Ir₆RhMn (P4/mmm) / r2SCAN+SOC / magnetic anisotropy constant -7.38 MJ/m³ / magnetic anisotropy energy -5.2 meV per magnetic atom
CrZr₆Te₂ (P6̄2m) / r2SCAN+SOC / magnetic anisotropy constant 0.57 MJ/m³ / magnetic anisotropy energy 0.70 meV per magnetic atom
MnLaTeO₆ (C2/c) / r2SCAN+SOC / magnetic anisotropy constant 0.98 MJ/m³ / magnetic anisotropy energy 0.75 meV per magnetic atom / magnetic anisotropy field 6.5 T / magnetic hardness parameter 2.92 / bound on the energy product 29 kJ/m³ / spin magnetisation 0.38 T
YMn6Ga2Sn4 (P6/mmm) / r2SCAN+SOC / magnetic anisotropy constant -0.64 MJ/m³ / magnetic anisotropy energy -0.16 meV per magnetic atom / spin magnetisation 1.01 T
CrHgBr₃ (R3̄) / r2SCAN+SOC / magnetic anisotropy constant 0.049 MJ/m³ / magnetic anisotropy energy 0.047 meV per magnetic atom / spin magnetisation 0.23 T
V4MnFe3 (P4/mmm) / r2SCAN+SOC / magnetic anisotropy constant -0.12 MJ/m³ / magnetic anisotropy energy -0.0094 meV per magnetic atom / spin magnetisation 0.29 T
hematophanite-type Fe₃Pb₄O₈Br / r2SCAN+SOC / magnetic anisotropy constant -0.98 MJ/m³ / magnetic anisotropy energy -0.49 meV per magnetic atom
ZrTi4Fe5 (P4/mmm) / r2SCAN+SOC / magnetic anisotropy constant 0.14 MJ/m³ / magnetic anisotropy energy 0.024 meV per magnetic atom / magnetic anisotropy field 1.4 T / magnetic hardness parameter 1.74 / bound on the energy product 11 kJ/m³ / spin magnetisation 0.24 T
lithium iron(III) phosphate (R3̄) / r2SCAN+SOC / magnetic anisotropy constant -0.053 MJ/m³ / magnetic anisotropy energy -0.037 meV per magnetic atom
ScCr2Ga4 (I4/mmm) / r2SCAN+SOC / magnetic anisotropy constant -0.71 MJ/m³ / magnetic anisotropy energy -0.24 meV per magnetic atom
Ni₁₀YSr (Pmmm) / r2SCAN+SOC / magnetic anisotropy constant 0.56 MJ/m³ / magnetic anisotropy energy 0.057 meV per magnetic atom / magnetic anisotropy field 4.6 T / magnetic hardness parameter 2.78 / bound on the energy product 18 kJ/m³ / spin magnetisation 0.30 T
SnFeMn₆N₂ (P4/mmm) / r2SCAN+SOC / magnetic anisotropy constant -0.63 MJ/m³ / magnetic anisotropy energy -0.073 meV per magnetic atom / spin magnetisation 1.56 T
Zn₃VHf₄ (P4/mmm) / r2SCAN+SOC / magnetic anisotropy constant 2.91 MJ/m³ / magnetic anisotropy energy 2.6 meV per magnetic atom
ZnRu₅V₄ (P4/mmm) / r2SCAN+SOC / magnetic anisotropy constant 0.12 MJ/m³ / magnetic anisotropy energy 0.025 meV per magnetic atom / spin magnetisation 0.12 T
Al₂PdCr (P4/mmm) / r2SCAN+SOC / magnetic anisotropy constant -0.27 MJ/m³ / magnetic anisotropy energy -0.099 meV per magnetic atom
Mn₂Te₂Se (R3̄m) / r2SCAN+SOC / magnetic anisotropy constant -5.23 MJ/m³ / magnetic anisotropy energy -2.0 meV per magnetic atom / spin magnetisation 0.77 T
V₃O₂F₆ (P1̄) / r2SCAN+SOC / magnetic anisotropy constant 0.065 MJ/m³ / magnetic anisotropy energy 0.017 meV per magnetic atom / spin magnetisation 0.46 T
C₁₄H₁₂MnN₂O₄S (P1̄) / r2SCAN+SOC / magnetic anisotropy constant 0.040 MJ/m³ / magnetic anisotropy energy 0.082 meV per magnetic atom
TlMnF6 (P-1) / r2SCAN+SOC / magnetic anisotropy constant 1.11 MJ/m³ / magnetic anisotropy energy 0.77 meV per magnetic atom
W2Mn2Fe2GaAl (P-4m2) / r2SCAN+SOC / magnetic anisotropy constant -2.31 MJ/m³ / magnetic anisotropy energy -0.38 meV per magnetic atom
Hf2CoZn (P4/mmm) / r2SCAN+SOC / magnetic anisotropy constant 1.94 MJ/m³ / magnetic anisotropy energy 0.81 meV per magnetic atom
Mn2GaC (R3m) / r2SCAN+SOC / magnetic anisotropy constant -0.66 MJ/m³ / magnetic anisotropy energy -0.093 meV per magnetic atom
VAgLi₂Cl₆ (R3) / r2SCAN+SOC / magnetic anisotropy constant -0.087 MJ/m³ / magnetic anisotropy energy -0.11 meV per magnetic atom / spin magnetisation 0.11 T
BiCo₆La₁₂ (Im3̄) / r2SCAN+SOC / magnetic anisotropy constant 0.14 MJ/m³ / magnetic anisotropy energy 0.079 meV per magnetic atom
ZnRh₈ (I4/mmm) / r2SCAN+SOC / magnetic anisotropy constant 2.14 MJ/m³ / magnetic anisotropy energy 0.21 meV per magnetic atom / magnetic anisotropy field 16 T / magnetic hardness parameter 5.02 / bound on the energy product 21 kJ/m³ / spin magnetisation 0.33 T
V₂AgS₄ (C2/m) / r2SCAN+SOC / magnetic anisotropy constant 0.081 MJ/m³ / magnetic anisotropy energy 0.032 meV per magnetic atom / magnetic anisotropy field 0.74 T / magnetic hardness parameter 1.16 / bound on the energy product 15 kJ/m³ / spin magnetisation 0.27 T
Fe₈Nb₃Sc (R3m) / r2SCAN+SOC / magnetic anisotropy constant -0.49 MJ/m³ / magnetic anisotropy energy -0.063 meV per magnetic atom / spin magnetisation 1.13 T
Mn2NiIr (I-4m2) / r2SCAN+SOC / magnetic anisotropy constant 3.07 MJ/m³ / magnetic anisotropy energy 0.50 meV per magnetic atom
AuNiV (I4mm) / r2SCAN+SOC / magnetic anisotropy constant 3.24 MJ/m³ / magnetic anisotropy energy 0.84 meV per magnetic atom
HfCoCuGa (F-43m) / r2SCAN+SOC / magnetic anisotropy constant -0.75 MJ/m³ / magnetic anisotropy energy -0.26 meV per magnetic atom
AlIrCoMg (F4̄3m) / r2SCAN+SOC / magnetic anisotropy constant 0.82 MJ/m³ / magnetic anisotropy energy 0.28 meV per magnetic atom
ScNi2Pt (P4/mmm) / r2SCAN+SOC / magnetic anisotropy constant -1.76 MJ/m³ / magnetic anisotropy energy -0.30 meV per magnetic atom / spin magnetisation 0.14 T